Within r²SCAN, monoclinic AlPb₅KO₁₂ (#12) is found to have an elastic shear modulus of 32 GPa and a Young's modulus of 83 GPa.

monoclinic Bi₄Al₃Ta₃ (#12) was studied in r2SCAN+rVV10, where its mean atomic volume equals 24.0 Å^3/atom.

In2GaAlSe6 (C2/c) was studied in r2SCAN+rVV10, where its mean Bader charge on indium atoms equals 1.22 e, its mean Bader charge on gallium atoms equals 1.07 e, its mean Bader charge on aluminum atoms equals 2.22 e and its mean Bader charge on selenium atoms equals -0.96 e.

Within r²SCAN, Li2Ni12P7 (P-6) is found to have a computed band gap of 0.00 eV.

TiFeSi (Amm2) was studied in r²SCAN, where its 3d orbital population per Ti atom (occupied states) equals 3.0, its EF-referenced center of mass of the occupied Ti 3d partial DOS equals -2.11 eV, its 3d orbital population per Fe atom (occupied states) equals 6.9, its EF-referenced center of mass of the occupied Fe 3d partial DOS equals -2.31 eV, its 3p orbital population per Si atom (occupied states) equals 3.2 and its EF-referenced center of mass of the occupied Si 3p partial DOS equals -3.64 eV.

Within r²SCAN, cubic lithium aluminum nitride (Li₃AlN₂) (#206) is found to have an electronic dielectric constant of 4.20, a lattice contribution to the static dielectric constant of 4.81, an index of refraction of 2.05, a refractive index anisotropy (Δn) of 0.000, a reflectance in the transparent region below the gap of 0.118 and an optical polarizability of 6.45 Å³ per formula unit.

rock-salt cadmium monosulfide (+3% uniaxial strain along [001]) was studied in PET-OMAD-S (machine-learned potential), where its lowest zone-center optical phonon frequency (negative if imaginary) equals 71.23 cm^-1.

Within HSE, a (100) film of Ta3W2Mo (about 8 Å thick (on the ordered crystal's own axes), with Nb for the outermost W) is found to have a density of states within about 0.2 eV of the Fermi energy of 0.740 states/eV per atom.

Within HSE, orthorhombic BeCdSe₂ (#31) is found to have an electronic dielectric constant of 5.96, an index of refraction of 2.44, a refractive index anisotropy (Δn) of 0.098, a reflectance in the transparent region below the gap of 0.175 and an optical polarizability of 13.2 Å³ per formula unit.

monolayer SnSe₂ stacked on monolayer SnS₂ was studied in r2SCAN+rVV10 with HSE06 band edges (remark: this method failed a lab check: barrier for holes), where its VBO (bottom layer relative to the top layer) equals -0.870 eV.

Within GAM, tetragonal AlIr₃NbSi (#139) is found to have a density of states within about 0.4 eV of the Fermi energy of 0.373 states/eV per atom and a formation energy referenced to the P4/mmm phases of NbIr₃Al₂ and NbIr₃Si₂ of -25.89 meV per atom.

rhombohedral NaK₄Cl₅ (#166) was studied in r2SCAN+rVV10, where its effective mass of electrons in the (001) plane equals 0.44 m0 and its conduction-band effective mass along c equals 0.45 m0.